Simulation summary

- Mn4FeSiB2 [I4/mcm], double counting: fixed, kelvin: 600: r2SCAN+DMFT at 600 K with a fixed double counting relative DMFT spectral weight of the magnetic ions at the poorer gap edge (taken as 0 for no gap or a gap set by a wide band) 0.00 %
- MoMnC [P2/m]: r2SCAN+DMFT at 600 K with a fixed double counting relative DMFT spectral weight of the magnetic ions at the poorer gap edge (taken as 0 for no gap or a gap set by a wide band) 0.00 %
- MnTeS [P3m1]: r2SCAN+DMFT at 600 K with a fixed double counting relative DMFT spectral weight of the magnetic ions at the poorer gap edge (taken as 0 for no gap or a gap set by a wide band) 0.00 %
- AcNb4O6 [P4/mmm]: PBEsol+DMFT at 600 K relative DMFT spectral weight of the magnetic ions at the poorer gap edge (taken as 0 for no gap or a gap set by a wide band) 0.00 %
- Sc2MgFeRh2 [P-3m1], j: 0.4, double counting: fixed, bands: r2scan, kelvin: 600: r2SCAN+DMFT at 600 K with J = 0.4 eV and a fixed double counting relative DMFT spectral weight of the magnetic ions at the poorer gap edge (taken as 0 for no gap or a gap set by a wide band) 0.00 %
- Fe3Ga3Ge4 [Im-3m], double counting: fixed, bands: pbesol, kelvin: 600: PBEsol+DMFT at 600 K with a fixed double counting relative DMFT spectral weight of the magnetic ions at the poorer gap edge (taken as 0 for no gap or a gap set by a wide band) 0.00 %
- Hf2Mo2C3 [C2/m]: PBEsol+DMFT at 600 K with a fixed double counting relative DMFT spectral weight of the magnetic ions at the poorer gap edge (taken as 0 for no gap or a gap set by a wide band) 0.00 %
- Mg9Tc(CN2)10 [P-3m1], double counting: fixed, bands: pbesol, kelvin: 600: PBEsol+DMFT at 600 K with a fixed double counting relative DMFT spectral weight of the magnetic ions at the poorer gap edge (taken as 0 for no gap or a gap set by a wide band) 0.00 %
- Fe14CoAl [Cmmm]: PBEsol+DMFT at 600 K with a fixed double counting relative DMFT spectral weight of the magnetic ions at the poorer gap edge (taken as 0 for no gap or a gap set by a wide band) 0.00 %, average long-lived magnetic moment of the Fe atoms from DMFT 1.83 μB
- Mn3Ga [Fm-3m], double counting: fixed, bands: pbesol, kelvin: 600: PBEsol+DMFT at 600 K with a fixed double counting relative DMFT spectral weight of the magnetic ions at the poorer gap edge (taken as 0 for no gap or a gap set by a wide band) 0.00 %, average long-lived magnetic moment of the Mn atoms from DMFT 3.31 μB
- Ti5Co2AgC5 [Pmma], double counting: fixed, bands: pbesol, kelvin: 600: PBEsol+DMFT at 600 K with a fixed double counting relative DMFT spectral weight of the magnetic ions at the poorer gap edge (taken as 0 for no gap or a gap set by a wide band) 0.00 %
- Li2BaFeAlAs3 [Pmmn], double counting: fixed, bands: r2scan, kelvin: 600: r2SCAN+DMFT at 600 K with a fixed double counting relative DMFT spectral weight of the magnetic ions at the poorer gap edge (taken as 0 for no gap or a gap set by a wide band) 0.00 %
- BiCo2O6 [P-31m]: PBEsol+DMFT at 600 K relative DMFT spectral weight of the magnetic ions at the poorer gap edge (taken as 0 for no gap or a gap set by a wide band) 0.00 %
- Ni2Pd3 [R-3m]: r2SCAN+DMFT at 600 K with a fixed double counting relative DMFT spectral weight of the magnetic ions at the poorer gap edge (taken as 0 for no gap or a gap set by a wide band) 0.00 %
- ZrTiCr2Ge2 [Pmn21]: PBEsol+DMFT at 600 K with a fixed double counting relative DMFT spectral weight of the magnetic ions at the poorer gap edge (taken as 0 for no gap or a gap set by a wide band) 0.00 %
- Co2Ni4Ge3 [Pnma], double counting: fixed, bands: pbesol, kelvin: 600: PBEsol+DMFT at 600 K with a fixed double counting relative DMFT spectral weight of the magnetic ions at the poorer gap edge (taken as 0 for no gap or a gap set by a wide band) 0.00 %
- RbTiTe2 [C2/m]: PBEsol+DMFT at 600 K with a fixed double counting relative DMFT spectral weight of the magnetic ions at the poorer gap edge (taken as 0 for no gap or a gap set by a wide band) 0.00 %
- Fe11Co5 [Pm-3m], double counting: fixed, bands: r2scan, kelvin: 600: r2SCAN+DMFT at 600 K with a fixed double counting relative DMFT spectral weight of the magnetic ions at the poorer gap edge (taken as 0 for no gap or a gap set by a wide band) 0.00 %, average long-lived magnetic moment of the Fe atoms from DMFT 2.00 μB
- MnPt4Ag [P4/mmm], double counting: fixed, bands: r2scan, kelvin: 600: r2SCAN+DMFT at 600 K with a fixed double counting relative DMFT spectral weight of the magnetic ions at the poorer gap edge (taken as 0 for no gap or a gap set by a wide band) 0.00 %, average long-lived magnetic moment of the Mn atoms from DMFT 3.90 μB
- Cr3VS8 [P63/mmc], double counting: fixed, bands: pbesol, kelvin: 600: PBEsol+DMFT at 600 K with a fixed double counting relative DMFT spectral weight of the magnetic ions at the poorer gap edge (taken as 0 for no gap or a gap set by a wide band) 0.00 %
- RhAl2 [Fd-3m]: PBEsol+DMFT at 600 K with a fixed double counting relative DMFT spectral weight of the magnetic ions at the poorer gap edge (taken as 0 for no gap or a gap set by a wide band) 0.00 %
- Nb12Mn12Ge3Si5B4 [P-6], double counting: fixed, bands: pbesol, kelvin: 600: PBEsol+DMFT at 600 K with a fixed double counting relative DMFT spectral weight of the magnetic ions at the poorer gap edge (taken as 0 for no gap or a gap set by a wide band) 0.00 %
- FePdAl2 [Pm-3m], double counting: fixed, bands: pbesol, kelvin: 600: PBEsol+DMFT at 600 K with a fixed double counting relative DMFT spectral weight of the magnetic ions at the poorer gap edge (taken as 0 for no gap or a gap set by a wide band) 0.00 %
- Ti5Mn4In [P4/mmm], double counting: fixed, kelvin: 600: r2SCAN+DMFT at 600 K with a fixed double counting relative DMFT spectral weight of the magnetic ions at the poorer gap edge (taken as 0 for no gap or a gap set by a wide band) 0.00 %
- Mn4Al3Si5 [C2], double counting: fixed, bands: r2scan, kelvin: 600: r2SCAN+DMFT at 600 K with a fixed double counting relative DMFT spectral weight of the magnetic ions at the poorer gap edge (taken as 0 for no gap or a gap set by a wide band) 0.00 %
- Ac2Fe3Si4 [Cmcm], double counting: fixed, bands: pbesol, kelvin: 600: PBEsol+DMFT at 600 K with a fixed double counting relative DMFT spectral weight of the magnetic ions at the poorer gap edge (taken as 0 for no gap or a gap set by a wide band) 0.00 %
- Cr3Ga [Pm-3n], j: 0.78, double counting: fixed, bands: pbesol, kelvin: 600: PBEsol+DMFT at 600 K with J = 0.78 eV and a fixed double counting relative DMFT spectral weight of the magnetic ions at the poorer gap edge (taken as 0 for no gap or a gap set by a wide band) 0.00 %
- ZrNb3Fe8 [I-42d]: r2SCAN+DMFT at 600 K with a fixed double counting relative DMFT spectral weight of the magnetic ions at the poorer gap edge (taken as 0 for no gap or a gap set by a wide band) 0.00 %
- Mn2Al9 [Amm2]: r2SCAN+DMFT at 600 K with a fixed double counting relative DMFT spectral weight of the magnetic ions at the poorer gap edge (taken as 0 for no gap or a gap set by a wide band) 0.00 %
- CaNbO3 [Pnma]: r2SCAN+DMFT at 600 K relative DMFT spectral weight of the magnetic ions at the poorer gap edge (taken as 0 for no gap or a gap set by a wide band) 0.00 %
- Co2PS3 [P21]: r2SCAN+DMFT at 600 K with a fixed double counting relative DMFT spectral weight of the magnetic ions at the poorer gap edge (taken as 0 for no gap or a gap set by a wide band) 0.00 %, average long-lived magnetic moment of the Co atoms from DMFT 0.38 μB
- CuCo2S4 [Fd-3m], double counting: fixed, kelvin: 600: PBEsol+DMFT at 600 K with a fixed double counting relative DMFT spectral weight of the magnetic ions at the poorer gap edge (taken as 0 for no gap or a gap set by a wide band) 0.00 %